Calculated properties

compound; theory; remark; result
Ba3Al on an amorphous SiO2 substrate; r²SCAN with HSE06 band edges; "a learned potential made the glass; doubtful"; hole injection barrier 6.44 eV
Ta3Zr on an amorphous ZrO2 substrate; r²SCAN with HSE06 band edges; "a learned potential made the glass; doubtful"; hole injection barrier 4.053 eV
crystalline Au3Ta on an amorphous HfO2 substrate, with 7 interfacial O atoms per nm²; r²SCAN with HSE06 band edges; "a learned potential made the glass; doubtful"; hole injection barrier 2.491 eV
amorphous SiO2 on InP(001); r²SCAN with HSE06 band edges; "a learned potential made the glass; not checked against measurements"; "valence band offset (barrier for holes) 2.28 eV; CBM of SiO2 above the VBM of InP 4.28 eV"
largely disordered Ti3Tl on an amorphous ZrO2 substrate, with 7 interfacial O atoms per nm²; r²SCAN with HSE06 band edges; "a learned potential made the glass; doubtful"; hole injection barrier 4.146 eV
film of AlB2-type YSi2 (10-11) on tetragonal Bi2O2Te (101); r²SCAN+rVV10 with HSE06 band edges; this method failed a lab check: a barrier's change between two metals on one substrate; hole injection barrier 0.736 eV
crystalline Mo3WC4 on amorphous ZrO2 with 2 O/nm² between them; r²SCAN with HSE06 band edges; "a learned potential made the glass; doubtful"; hole injection barrier 3.29 eV
4H-SiC covered by amorphous Be0.9Si0.1O1.1; r²SCAN with hybrid band edges; a learned potential made the glass; valence band offset (barrier for holes) 3.059 eV